{"formula": "Sr2CoGe", "sg": "R3m", "xc": "r2SCAN meta-GGA", "volume of the unit cell (hexagonal axes) [Å³]": 369.9, "number of atoms in the cell": 12}
{"formula": "HgHF", "sg": "F-43m", "xc": "PBE+rVV10L", "volume of the unit cell (12 atoms) [Å³]": 165.6, "volume per atom [Å³]": 13.80}
{"formula": "Zn5S4Te", "sg": "I-4", "xc": "MACE-MPA-0 (machine-learned potential)", "volume of the unit cell [Å³]": 436.8, "number of atoms in the cell": 20}
{"formula": "Zr6AlGa2C3", "sg": "C2/m", "xc": "HSE06 hybrid DFT", "volume of the unit cell [Å³]": 406.1, "number of atoms in the cell": 24}
{"formula": "LaYNiCu", "sg": "Amm2", "xc": "r2SCAN meta-GGA", "volume of the unit cell (Z = 2) [Å³]": 178.6}
{"formula": "AgCuIn2S2Te2", "sg": "C2", "xc": "optPBE-vdW", "volume of the unit cell [Å³]": 454.1, "number of atoms in the cell": 16, "volume per atom [Å³]": 28.38}
{"formula": "MnNi5P", "sg": "P4/mmm", "xc": "r2SCAN meta-GGA", "volume of the unit cell (Z = 1) [Å³]": 79.47}
{"formula": "HfMoN2", "sg": "P-6m2", "xc": "r2SCAN meta-GGA", "volume of the unit cell [Å³]": 43.61, "number of formula units Z": 1}
{"formula": "BiTa3O9", "sg": "P2_1/m", "xc": "r²SCANh", "volume of the unit cell (Z = 2) [Å³]": 333.3, "volume per atom [Å³]": 12.82}
{"formula": "HfTiSnS6", "sg": "Cm", "xc": "rev-vdW-DF2", "volume of the unit cell [Å³]": 388.9, "number of atoms in the cell": 18}
{"formula": "Li2BiSbS4", "sg": "Pmma", "xc": "r²SCAN+rVV10", "volume of the unit cell (16 atoms) [Å³]": 328.7, "volume per atom [Å³]": 20.54}
{"formula": "Cd3ZnSSe3", "sg": "P3m1", "xc": "Stillinger-Weber (force field)", "volume of the unit cell [Å³]": 204.3, "number of atoms in the cell": 8}
{"formula": "PbSi9", "sg": "I-4m2", "xc": "GFN1-xTB (tight binding)", "volume of the unit cell (Z = 2) [Å³]": 473.2}
{"formula": "Na2PbV2O7", "sg": "R32", "xc": "r2SCAN meta-GGA", "volume of the unit cell (hexagonal axes) [Å³]": 676.4, "number of formula units Z": 3}
{"formula": "(NH4)3Fe(PO3F)2F2", "sg": "P21/m", "xc": "r²SCAN+U+rVV10", "volume of the unit cell [Å³]": 485.5, "number of formula units Z": 2, "volume per atom [Å³]": 8.670}
{"formula": "Ni8Zn3GeSi12", "sg": "Imm2", "xc": "r2SCAN meta-GGA", "volume of the unit cell [Å³]": 636.5, "number of formula units Z": 2}